Calculated properties

tetragonal SrWO₄(001) grown on tetragonal HfO₂(001)
functional: r²SCAN+rVV10
work of separation W_sep: 1.37 J/m^2
minimum interfacial distance: 2.06 Å
interface dipole barrier: -1.27 eV

cubic ScAl₃(110) grown on hexagonal Pt₂Ge(10-10), coincidence cell 4
functional: r²SCAN+rVV10
work of separation W_sep: 4.13 J/m^2
minimum interfacial distance: 2.41 Å
CPD: -1.51 eV

half-Heusler VFeSb(110) grown on cubic ScF₃(110)
functional: r²SCAN+rVV10
work of separation W_sep: 1.20 J/m^2
minimum interfacial distance: 1.94 Å
interface dipole barrier: -1.61 eV

Fm-3m HfC(100) on P4/mmm CoPt(101)
functional: r²SCAN+rVV10
work of separation W_sep: 2.73 J/m^2
minimum interfacial distance: 2.03 Å
CPD: -0.989 eV

zinc-blende AlSb(110) grown on orthorhombic Sc₂Se₃(001)
functional: r²SCAN+rVV10
work of separation W_sep: 0.38 J/m^2
minimum interfacial distance: 2.46 Å
interface dipole barrier: -0.10 eV

Pm-3m SrTiO3(110) on I-42d CuGaSe2(110)
functional: r²SCAN+rVV10
work of separation W_sep: 1.06 J/m^2
minimum interfacial distance: 1.89 Å
interface dipole barrier: -1.21 eV

orthorhombic PbBr₂(001) grown on rhombohedral MgB₉N(0001)
functional: r²SCAN+rVV10
work of separation W_sep: 0.624 J/m^2
minimum interfacial distance: 2.54 Å
interface dipole barrier: -0.438 eV

Pnma PtSi(100) on P63/mmc Mg(0001), fit 4
functional: r²SCAN+rVV10
work of separation W_sep: 2.25 J/m^2
minimum interfacial distance: 2.51 Å
CPD: 1.26 eV

Pbam Ti9Se2(100) on Cmc21 Cs2S3(110)
functional: r²SCAN+rVV10
remark: this method failed a lab check: work of separation
work of separation W_sep: 1.70 J/m^2

tetragonal MgH₂(110) grown on hexagonal MoSe₂(0001)
functional: r²SCAN+rVV10
work of separation W_sep: 0.272 J/m^2
minimum interfacial distance: 2.81 Å
interface dipole barrier: 0.0174 eV

monoclinic ScTaO₄(110) grown on cubic CdS(110)
functional: r²SCAN+rVV10
work of separation W_sep: 0.458 J/m^2
minimum interfacial distance: 2.30 Å
interface dipole barrier: -0.300 eV

hexagonal Zr(0001) grown on cubic InAs(111)A
functional: r²SCAN+rVV10
remark: this method failed a lab check: work of separation
work of separation W_sep: 2.65 J/m^2

cubic TaN(100) grown on tetragonal Nb₃B₂(110)
functional: r²SCAN+rVV10
work of separation W_sep: 3.39 J/m^2
minimum interfacial distance: 2.14 Å
CPD: -1.71 eV

tetragonal CuAl₂(101) grown on δ-ZnCl₂(100), coincidence cell 2
functional: r²SCAN+rVV10
remark: this method failed a lab check: work of separation
work of separation W_sep: 0.800 J/m^2

P63/mmc C(0001) on P-3c1 Mg4Nb2O9(0001)
functional: r²SCAN+rVV10
remark: this method failed a lab check: work of separation
work of separation W_sep: 0.429 J/m^2

fcc Pt(111) grown on tetragonal AgYTe₂(100), coincidence cell 3
functional: r²SCAN+rVV10
remark: this method failed a lab check: work of separation
work of separation W_sep: 2.14 J/m^2

orthorhombic Ca₂Ge(011) grown on orthorhombic Ta₃N₅(001)
functional: r²SCAN+rVV10
work of separation W_sep: 2.14 J/m^2
minimum interfacial distance: 2.30 Å
interface dipole barrier: -0.50 eV

cubic GeTe(111) grown on rhombohedral RbSmO₂(0001)
functional: r²SCAN+rVV10
work of separation W_sep: 0.27 J/m^2
minimum interfacial distance: 3.46 Å
interface dipole barrier: 2.45 eV

cubic SiGe(110) grown on perovskite YScO₃(100)
functional: r²SCAN+rVV10
work of separation W_sep: 1.86 J/m^2
minimum interfacial distance: 1.71 Å
interface dipole barrier: 1.90 eV

rhombohedral Bi₃Se₄(0001) grown on hexagonal Mo₂GaC(0001)
functional: r²SCAN+rVV10
work of separation W_sep: 1.77 J/m^2
minimum interfacial distance: 2.39 Å
CPD: -0.29 eV

chalcopyrite MgGeP₂(110) grown on ε-GaSe(0001)
functional: r²SCAN+rVV10
work of separation W_sep: 0.21 J/m^2
minimum interfacial distance: 3.41 Å
interface dipole barrier: 0.16 eV

Fm-3m K2SiF6(111) on R-3 In6WO12(0001)
functional: r²SCAN+rVV10
work of separation W_sep: 0.31 J/m^2
minimum interfacial distance: 2.71 Å
interface dipole barrier: -0.81 eV

I41/amd YSi2(001) on Pm-3m CsCl(110)
functional: r²SCAN+rVV10
remark: this method failed a lab check: work of separation
work of separation W_sep: 0.28 J/m^2

tetragonal Ca₄As₂O(101) grown on α-Mg₃Sb₂(10-11)
functional: r²SCAN+rVV10
work of separation W_sep: 1.50 J/m^2
minimum interfacial distance: 2.06 Å
interface dipole barrier: -1.77 eV